formula & space group & method & energy width ΔE of the hyperbolic window [eV] & average interband ε₂ between 800 and 2500 nm \\
\hline
SrCu3Al5 & Cmcm & DFT-r2SCAN & 0.00 & 40 \\
La6Au5Zn & Immm & DFT-r2SCAN & 0.00 & 28 \\